Computed values

- LaY2TaO7 [Cmcm, #63]: HSE06 computed band gap 5.32 eV
- RuRh2Pd2 [P-3m1, #164]: r2SCAN cell volume per atom 14.2 Å^3/atom
- film of ZrO2 (100) (P42/nmc) on InGaSb2 (100) (P-4m2) [zincblende (110)]: r2SCAN+rVV10 with HSE06 band edges valence band step from InGaSb2 to ZrO2 -3.84 eV, conduction band step from InGaSb2 to ZrO2 1.74 eV
- Sc3Zr4Al [Immm, #71]: r2SCAN Vzz(Al) -1.32 ×10²¹ V/m², η of the EFG at Al 0.39, absolute value of the nuclear quadrupole coupling constant of aluminum 4.68 MHz, highest nuclear quadrupole resonance frequency of aluminum 1.36 MHz
- BaAg2SiSe4 [I222, #23]: r2SCAN+rVV10 and r2SCAN stiffness matrix element C44 15.2 GPa, stiffness matrix element C55 16.6 GPa, stiffness matrix element C66 25.1 GPa
- Sb2S3 [C2/m, #12], S vacancy (VS), Wyckoff position 4i (0.43, 0, 0.66), at the chemical potential limit that most favours the defect: r2SCAN+rVV10 with HSE06 band edges formation energy ΔEf with the Fermi level at the center of the bandgap 0.77 eV
- Cu2TiF8 [C2/m, #12]: r2SCAN+rVV10 electron effective mass at 4° from the a axis 24 m_e
- HgHfCl6 [R-3, #148], +3% uniaxial strain parallel to [0001]: PBEsol frequency of the lowest Γ-point optical mode (negative values denote imaginary frequencies) 43.11 cm⁻¹, direction-averaged optical dielectric constant 4.618, long-wavelength refractive index n∞ averaged over polarisation directions 2.149, birefringence Δn (ne − no) 0.096